Compound & Symmetry & System & Functional & Result \\
\hline
GaSe$_{1-x}$S$_x$ (x = 0.104) & No. 194 & random mixed crystal & DFT-HSE06 & calculated band gap including spin-orbit coupling 1.94 eV; calculated band gap bowing parameter 0.14 eV \\
triclinic Ga$_4$Al$_6$BiSb$_7$As$_2$ & No. 1 & - & r²SCANh & calculated band gap including spin-orbit coupling 1.35 eV; density ρ 4.93 g cm⁻³; formation energy with respect to competing phases 27 meV/atom \\
orthorhombic BaInP & No. 62 & - & DFT-HSE06 & calculated band gap including spin-orbit coupling 0.00 eV \\
tetragonal Ti$_2$Bi & No. 139 & - & DFT-r2SCAN & calculated band gap including spin-orbit coupling 0.00 eV \\
hexagonal SrAgBi & No. 194 & - & DFT-HSE06 & calculated band gap including spin-orbit coupling 0.00 eV \\
Na4NiU3N8 & C2/m & - & DFT-HSE06 & calculated band gap including spin-orbit coupling 2.06 eV \\
tetragonal Ag$_2$MgSbS$_4$ & No. 82 & - & r²SCAN+rVV10 & calculated band gap including spin-orbit coupling 0.00 eV \\